{"compound": "TiTa₄", "space_group": "#166", "system": "-3.6% biaxial strain in the (0001) plane, other dimensions held", "method": "DFT (r2SCAN)", "remark": "without LO-TO splitting", "highest zone-center phonon frequency [cm⁻¹]": 218}